DFT results

With DFT (r2SCAN), we obtain for AgPd7Se2 in I4/mmm, no. 139 a unit cell volume (20 atoms) of 334.4 Å³.
With DFT (r2SCAN), we obtain for AgAuIn4Yb2 in Amm2, no. 38 a unit cell volume of 373.5 Å³ and a number of atoms in the cell of 16.